## Li2CeFeH8 (P2/m)
r2SCAN meta-GGA results
real part of the dielectric function at 633 nm: 6.2
imaginary part of the relative permittivity at 633 nm: 2.1

## Hf3ZrRh2 (P4mm)
r2SCAN meta-GGA results
real part of the dielectric function at 633 nm: 6.3
imaginary part of the relative permittivity at 633 nm: 25

## CaYIrPd (F-43m, cubic)
r2SCAN meta-GGA results
real part of the dielectric function at 633 nm: -10
imaginary part of the relative permittivity at 633 nm: 14

## SrAlSn2 (P21/m, monoclinic)
r2SCAN meta-GGA results
real part of the dielectric function at 633 nm: 14
imaginary part of the relative permittivity at 633 nm: 18

## ordered YAs0.75P0.25 (Cmmm, orthorhombic)
r2SCAN meta-GGA results
real part of the dielectric function at 633 nm: 8.2
imaginary part of the relative permittivity at 633 nm: 10

## Ga14AlSn (P4/mmm, tetragonal)
r2SCAN meta-GGA results
real part of the dielectric function at 633 nm: -61
imaginary part of the relative permittivity at 633 nm: 19

## LaY2Ru2 (P4/mbm, tetragonal)
r2SCAN meta-GGA results
real part of the dielectric function at 633 nm: 0.79
imaginary part of the relative permittivity at 633 nm: 26

## V3WMo (C2/m, monoclinic)
r2SCAN meta-GGA results
real part of the dielectric function at 633 nm: -1.2
imaginary part of the relative permittivity at 633 nm: 27

## Ba4PtAu (P4/mmm, tetragonal)
r2SCAN meta-GGA results
real part of the dielectric function at 633 nm: -4.6
imaginary part of the relative permittivity at 633 nm: 4.1

## Y3Ag4Ga4 (Immm, orthorhombic)
r2SCAN meta-GGA results
real part of the dielectric function at 633 nm: -4.0
imaginary part of the relative permittivity at 633 nm: 11

## CaCuZnGa2 (I-4m2, tetragonal)
r2SCAN meta-GGA results
real part of the dielectric function at 633 nm: -7.3
imaginary part of the relative permittivity at 633 nm: 14

## Ba3Pd2Sn3 (Cmcm, orthorhombic)
r2SCAN meta-GGA results
real part of the dielectric function at 633 nm: 1.6
imaginary part of the relative permittivity at 633 nm: 14

## anti-Th3P4-type Nd4Sb3
r²SCAN+rVV10 results
real part of the dielectric function at 633 nm: 3.5
imaginary part of the relative permittivity at 633 nm: 9.7

## Pt4Au2Si7 (C2/m, monoclinic)
r2SCAN meta-GGA results
real part of the dielectric function at 633 nm: 2.3
imaginary part of the relative permittivity at 633 nm: 21

## Y5In3 (P63/mcm, hexagonal)
r2SCAN meta-GGA results
real part of the dielectric function at 633 nm: -4.7
imaginary part of the relative permittivity at 633 nm: 18

## Ni2CoSe4 (Imma, orthorhombic)
r2SCAN meta-GGA results
real part of the dielectric function at 633 nm: -0.29
imaginary part of the relative permittivity at 633 nm: 19

## L12 MnNi3 (Pm-3m, cubic)
r2SCAN meta-GGA results
real part of the dielectric function at 633 nm: 14
imaginary part of the relative permittivity at 633 nm: 25

## Au2Ga2Bi (I4/mmm, tetragonal)
r2SCAN meta-GGA results
real part of the dielectric function at 633 nm: -18
imaginary part of the relative permittivity at 633 nm: 23

## Ca2Ir2Zn3Ga (Cm)
r2SCAN meta-GGA results
real part of the dielectric function at 633 nm: -9.8
imaginary part of the relative permittivity at 633 nm: 23

## ordered Sc2Te2.5Se0.5 (C2/m, monoclinic)
r²SCAN+rVV10 results
real part of the dielectric function at 633 nm: 11
imaginary part of the relative permittivity at 633 nm: 15

## SrIrCuSi2 (I-4m2, tetragonal)
r2SCAN meta-GGA results
real part of the dielectric function at 633 nm: -5.5
imaginary part of the relative permittivity at 633 nm: 6.3

## PrIr3B2 (P6/mmm)
r2SCAN meta-GGA results
real part of the dielectric function at 633 nm: 5.7
imaginary part of the relative permittivity at 633 nm: 27

## Ca2InBi3 (C2/c, monoclinic)
r²SCAN+rVV10 results
real part of the dielectric function at 633 nm: -7.9
imaginary part of the relative permittivity at 633 nm: 16

## MnP-type MoAs
r2SCAN meta-GGA results
real part of the dielectric function at 633 nm: 3.3
imaginary part of the relative permittivity at 633 nm: 19